Q: What does r2SCAN meta-GGA give for ScFe2H4 (I41/a)?
A: The unit cell volume (28 atoms) is 219.0 Å³ and the volume per atom is 7.820 Å³.

Q: What does SCAN+rVV10 give for VMoAs2 (P-3m1, No. 164)?
A: The unit cell volume is 60.54 Å³, the number of atoms in the cell is 4 and the volume per atom is 15.13 Å³.

Q: What does PBE+D3(BJ) give for MoSSe (P3m1, No. 156)?
A: The unit cell volume (12 atoms) is 221.8 Å³.

Task: estimate the DFT (PBE) result for Mo2PtAg (Pmm2, No. 25).
Answer: unit cell volume 63.26 Å³ and number of formula units Z 1

Task: estimate the PET-OMAD-S (machine-learned potential) result for Ga5N2P3 (Imm2, No. 44).
Answer: unit cell volume 322.2 Å³ and number of formula units Z 2

Task: estimate the DFT (PBEsol) result for NbCoSn (F-43m, No. 216).
Answer: unit cell volume 204.4 Å³, number of atoms in the cell 12 and volume per atom 17.04 Å³

Task: estimate the mBEEF result for W5Mo3 (P-4m2).
Answer: unit cell volume (8 atoms) 125.1 Å³ and volume per atom 15.64 Å³

Task: estimate the SevenNet-l3i5 (machine-learned potential) result for TiVGe4 (F222).
Answer: unit cell volume (Z = 4) 372.5 Å³ and volume per atom 15.52 Å³

Q: What does rVV10 give for C4H4I2ZnN2 (C2/c, No. 15)?
A: The unit cell volume (52 atoms) is 781.0 Å³.

Task: estimate the r2SCAN meta-GGA result for Pd3Bi2Sb (Cmcm, No. 63).
Answer: unit cell volume (24 atoms) 526.6 Å³

Q: What does r2SCAN meta-GGA give for Fe2Pd8Ag (C2/m)?
A: The unit cell volume is 325.4 Å³, the number of formula units Z is 2 and the volume per atom is 14.79 Å³.

Q: What does r2SCAN+rVV10 give for sodium hexafluoroarsenate (R-3, No. 148)?
A: The unit cell volume (hexagonal axes) is 305.0 Å³ and the number of atoms in the cell is 24.

Q: What does r2SCAN meta-GGA give for Zr7NbN8 (Fm-3m, No. 225)?
A: The unit cell volume is 760.3 Å³ and the number of formula units Z is 4.

Q: What does optB88-vdW give for TiTaC2 (R-3m, No. 166)?
A: The unit cell volume (hexagonal axes, 12 atoms) is 127.9 Å³.

Q: What does r2SCAN+rVV10 give for ZrTi2Cu (P4/mmm, No. 123)?
A: The unit cell volume is 68.03 Å³ and the number of atoms in the cell is 4.

Task: estimate the PET-OMat-S (machine-learned potential) result for β-FeB (Pnma).
Answer: unit cell volume 63.75 Å³ and number of atoms in the cell 8